Computed values

tetragonal Mn2AgZn9 (space group P4/mmm)
functional: DFT-r2SCAN
unit cell volume (12 atoms): 170.6 Å³

orthorhombic Mg2TiO4 (space group Cmmm)
functional: r²SCAN+U
volume of the unit cell: 150.6 Å³
number of formula units Z: 2

orthorhombic TaNbPt3 (space group Cmcm)
functional: DFT-r2SCAN
volume of the unit cell: 320.3 Å³
number of formula units Z: 4

trigonal RbNaTeCl6 (space group P312)
functional: DFT-PBEsol
unit cell volume: 296.5 Å³
number of formula units Z: 1

orthorhombic ScAsO4 (space group Pbcn)
functional: DFT-r2SCAN
cell volume (Z = 4): 257.1 Å³

monoclinic Te3SeO8 (space group Pm)
functional: MACE-MPA-0+D3(BJ) (machine-learned potential)
remark: doubtful: it relaxed to a cell whose proportions differ from the given one's by over 8%
unit-cell volume (12 atoms): 184.3 Å³
volume per atom: 15.35 Å³

monoclinic TlSeS (space group P21/c)
functional: DFT (LDA)
volume of the conventional unit cell: 331.1 Å³
number of formula units Z: 4
volume per atom: 27.59 Å³

tetragonal Li5CuO2S (space group P4/mmm)
functional: DFT-r2SCAN
cell volume: 111.2 Å³
number of atoms in the cell: 9